r2SCAN run on Nb3WO8 (space group Cmmm, no. 65) finished: cell volume V (Z = 2) = 279.5 Å³
r2SCAN run on palmierite-type Ba3V2O8 finished: volume of the unit cell (hexagonal axes) = 620.3 Å³, number of atoms in the cell = 39
PW91 run on L12 TiPd3 (space group Pm-3m, no. 221) finished: volume of the unit cell = 60.35 Å³, number of atoms in the cell = 4
LDA run on Sn3O4 (space group P21/c, no. 14) finished: cell volume (14 atoms) = 222.6 Å³, volume per atom = 15.90 Å³
BLYP run on CoB (space group Pnma, no. 62) finished: cell volume = 64.40 Å³, number of formula units Z = 4, volume per atom = 8.050 Å³
TM run on Sr6Ga2O (space group Fm-3m) finished: volume of the conventional unit cell = 1138 Å³, number of formula units Z = 4
r2SCAN run on Sc4GeS3 (space group R-3m, no. 166) finished: volume of the conventional unit cell (hexagonal axes) = 447.1 Å³, number of atoms in the cell = 24, volume per atom = 18.63 Å³
PBEsol run on AgCdSeF (space group P4/nmm, no. 129) finished: cell volume V (8 atoms) = 137.2 Å³, volume per atom = 17.15 Å³
r2SCAN run on sulvanite Cu3NbTe4 (space group P-43m) finished: cell volume (Z = 1) = 212.1 Å³, volume per atom = 26.51 Å³
PBEsol run on YPd5Te (space group P4/mmm) finished: cell volume = 124.6 Å³, number of formula units Z = 1, volume per atom = 17.80 Å³
PBE run on CsRbSr2Cl6 (space group Amm2, no. 38) finished: cell volume (20 atoms) = 687.7 Å³, volume per atom = 34.38 Å³
r2SCAN run on PtCuBi2 (space group P-3m1, no. 164) finished: unit cell volume (4 atoms) = 89.23 Å³
LDA run on Ba2ScTaO6 (space group P4/mmm) finished: unit-cell volume = 135.9 Å³, number of atoms in the cell = 10, volume per atom = 13.59 Å³
r2SCAN run on Ca4ZnO5 (space group I4, no. 79) finished: unit cell volume = 260.4 Å³, number of formula units Z = 2
PBEsol run on Ni7Co (space group R-3m) finished: volume of the unit cell (hexagonal axes, Z = 3) = 251.8 Å³, volume per atom = 10.49 Å³
r2SCAN run on Ge2Si (space group P-1, no. 2) finished: unit cell volume = 262.0 Å³, number of formula units Z = 4
r2SCAN run on ZrTiO4 (space group P21212, no. 18) finished: cell volume = 136.4 Å³, number of atoms in the cell = 12
r²SCAN+rVV10 run on C18H14O2S2 (space group P-1) finished: unit-cell volume (Z = 1) = 363.6 Å³, volume per atom = 10.10 Å³
r²SCAN+rVV10 run on Cu4SnTe4 (space group P-3m1, no. 164) finished: volume of the conventional unit cell (Z = 1) = 216.0 Å³
r²SCAN+rVV10 run on C14H15NO3S (space group P21, no. 4) finished: cell volume (Z = 2) = 652.8 Å³, volume per atom = 9.600 Å³
r²SCAN+rVV10 run on C6H6KNaO7 (space group P-1, no. 2) finished: conventional cell volume (Z = 2) = 427.6 Å³
PET-MAD-S 1.6+D3(BJ) (machine-learned potential) run on GaB3N2As2 (space group Pmm2) finished: volume of the unit cell (8 atoms) = 116.2 Å³
PET-OMat-S+D3(BJ) (machine-learned potential) run on InSbTeSSe (space group Pm, no. 6) finished: volume of the unit cell = 291.7 Å³, number of formula units Z = 2
AM05 run on Ru3GaC (space group Pm-3m) finished: volume of the unit cell = 62.59 Å³, number of formula units Z = 1